Simulation summary

With DFT-PBEsol, we obtain for W₈Pd (I4/mmm) a unit-cell volume (18 atoms) of 281.9 Å³.

Calculations on Cs₃K₂AuAs₂ (R-3m) with PET-MAD-S 1.6 (machine-learned potential) yield a unit-cell volume (hexagonal axes, Z = 3) of 869.1 Å³ and a volume per atom of 36.21 Å³.

With PET-OMat-S (machine-learned potential), we obtain for CoPt₃GeSi₃ (Pm) a unit-cell volume of 118.4 Å³, a number of formula units Z of 1 and a volume per atom of 14.80 Å³.

With r2SCAN+rVV10, we obtain for Pu2NBr3 (C2/m) a unit-cell volume of 625.0 Å³, a number of formula units Z of 4 and a volume per atom of 26.04 Å³.